Calculated properties

Crystal  Space group  Theory  Result
Na2CuSbSe3  P213  r2SCAN+rVV10  unit cell volume (Z = 4) 698.0 Å³; volume per atom 24.93 Å³
Co2PtPd2Ni3  Pmm2  EAM (force field)  unit cell volume 99.39 Å³; number of formula units Z 1; volume per atom 12.42 Å³